Computed values

orthorhombic titanium(III) oxyfluoride [Pmmn, No. 59] by hybrid DFT (HSE06) -> largest sphere-integrated Ti moment magnitude 0.71 μB